Computed values

When interstitial H in TbB2C2 (#127) is calculated with r2SCAN meta-GGA (remark: 4f moments left out), the Eb of one added H atom is -0.48 eV, the ΔV_rel(H_i) is 2.5 Å^3 and the total magnetic moment of the cell with one extra H atom relative to the pristine cell is 0.00 Bohr magnetons.